Calculated properties

crystal; space group; functional; result
S8Ti2VW; Cmm2; r2SCAN; volume of the unit cell (24 atoms) 451.2 Å³
HfTe18Ti5; P1; rVV10; "volume of the unit cell (Z = 1) 689.3 Å³; volume per atom 28.72 Å³"
BaCaHf2O6; P42mc; PBEsol; volume of the unit cell (40 atoms) 541.2 Å³
lithium orthotellurate; R-3; PBE; "volume of the unit cell (hexagonal axes) 411.5 Å³; number of formula units Z 3"
Hf2NbRh6Zn3; Immm; r2SCAN; "volume of the unit cell 358.4 Å³; number of atoms in the cell 24; volume per atom 14.93 Å³"
Hg3Zn2Te5; Cm; PBEsol; "volume of the unit cell 634.7 Å³; number of atoms in the cell 20"
PSbSnZn; Cc; HSE06; volume of the unit cell (16 atoms) 428.5 Å³
AlBa2In7Ir2; P2/m; HSE06; "volume of the unit cell 297.6 Å³; number of atoms in the cell 12"
Na2SnCl5F; Cm; PBEsol; "volume of the unit cell 424.0 Å³; number of atoms in the cell 18"
SrTaN2; R-3m; r2SCAN; "volume of the unit cell (hexagonal axes) 158.0 Å³; number of formula units Z 3; volume per atom 13.17 Å³"
HgSe2Zn; P-4m2; PBEsol; "volume of the unit cell 102.1 Å³; number of atoms in the cell 4"
C-type holmium oxide; -; r2SCAN; "volume of the unit cell (80 atoms) 1166 Å³; volume per atom 14.58 Å³"
Ba4SnSiSe8; Pm; PBEsol; "volume of the unit cell 428.4 Å³; number of atoms in the cell 14"
Ca6Mg2O; Fm-3m; LDA; "volume of the unit cell 994.1 Å³; number of formula units Z 4"
As3Be6P; P42/nmc; r2SCAN; "volume of the unit cell 576.4 Å³; number of formula units Z 4; volume per atom 14.41 Å³"
rock-salt SrSe; Fm-3m; r2SCAN; volume of the unit cell (8 atoms) 247.4 Å³
CuSSeY; P3m1; PBEsol; "volume of the unit cell 84.30 Å³; number of atoms in the cell 4"
TiAlC2; P4/mmm; r2SCAN; "volume of the unit cell 39.87 Å³; number of atoms in the cell 4"
ThCo4P3; P4/mmm; PBE; "volume of the unit cell 111.1 Å³; number of formula units Z 1"
Re5Si; Cmmm; MS-B86bl; volume of the unit cell (Z = 2) 171.2 Å³
YAuSi; P63/mmc; r2SCAN; "volume of the unit cell 124.1 Å³; number of atoms in the cell 6; volume per atom 20.69 Å³"
Al2Au6Cu; Fmmm; PBEsol; "volume of the unit cell 569.4 Å³; number of atoms in the cell 36"
AlB2-type zirconium diboride; P6/mmm; PBEsol; volume of the unit cell (Z = 1) 30.21 Å³
Cs2LiNpBr6; Fm-3m; r²SCAN+U; "volume of the unit cell (40 atoms) 1427 Å³; volume per atom 35.68 Å³"
CdP4Si2Zn; I-4; r2SCAN; "volume of the unit cell 321.1 Å³; number of atoms in the cell 16"
silicon disulfide; Pnnm; optB88-vdW; volume of the unit cell (Z = 2) 106.2 Å³
AgCu2PS4; Pmn21; PBEsol; "volume of the unit cell 286.6 Å³; number of atoms in the cell 16"
Be8Cd8Ge16AsP31; P1; r²SCANh; "volume of the unit cell 1270 Å³; number of atoms in the cell 64"
Ga5InP6; P3m1; r2SCAN; "volume of the unit cell 253.2 Å³; number of formula units Z 1; volume per atom 21.10 Å³"
Au4V; C2/m; PET-OMat-S (machine-learned potential); "volume of the unit cell 171.3 Å³; number of atoms in the cell 10"
Ag2Br2Cl2Hg; C2; r2SCAN; "volume of the unit cell 417.6 Å³; number of atoms in the cell 14"
Ir2SiSn; Pmmn; r2SCAN; "volume of the unit cell 134.2 Å³; number of formula units Z 2"